DFT-r2SCAN run on EuRh2P2 (I4/mmm) finished: unit cell volume = 159.7 Å³, number of atoms in the cell = 10
PBE+U run on RbK₂CrO₃ (No. 12) finished: unit cell volume (28 atoms) = 555.2 Å³
SevenNet-l3i5 (machine-learned potential) run on β-Li2TiO3 (C2/c) finished: unit-cell volume (Z = 8) = 437.6 Å³
r2SCAN+rVV10 run on NiSe₂ (nickel diselenide) (No. 62) finished: volume of the unit cell (24 atoms) = 438.0 Å³
DFT-r2SCAN run on Nb₅Cr (No. 123) finished: conventional cell volume (6 atoms) = 101.2 Å³
CHGNet 0.3.0 (machine-learned potential) run on In2O3 (R3m) finished: cell volume V (hexagonal axes, Z = 3) = 211.1 Å³, volume per atom = 14.07 Å³
AM05 run on ZrTa₃C₄ (No. 139) finished: unit cell volume = 180.4 Å³, number of atoms in the cell = 16
DFT-r2SCAN run on Ta₂NbW₃Mo₆ (No. 71) finished: unit cell volume = 388.0 Å³, number of formula units Z = 2
DFT-PBEsol run on HfTi₃C₂N₂ (No. 99) finished: cell volume V = 81.95 Å³, number of formula units Z = 1
r2SCAN+rVV10 run on NaLiIn₂Te₄ (No. 166) finished: unit cell volume (hexagonal axes, 24 atoms) = 679.2 Å³
PET-OMat-S (machine-learned potential) run on IrPtGeSi (No. 31) finished: cell volume = 124.7 Å³, number of formula units Z = 2
r2SCAN+U run on La₃FeO₇ (No. 63) finished: volume of the conventional unit cell = 618.6 Å³, number of atoms in the cell = 44
DFT-r2SCAN run on CsUV₃O₁₁ (No. 2) finished: cell volume V (Z = 2) = 475.8 Å³, volume per atom = 14.87 Å³
MACE-MPA-0+D3(BJ) (machine-learned potential) run on GeSiO₄ (No. 15) finished: volume of the unit cell = 365.1 Å³, number of formula units Z = 4
DFT-r2SCAN run on Sr₂ScRh₄Sn₃ (No. 115) finished: unit cell volume = 220.9 Å³, number of formula units Z = 1
DFT-PBEsol run on Ti₆Al₂C (No. 225) finished: unit cell volume = 543.8 Å³, number of formula units Z = 4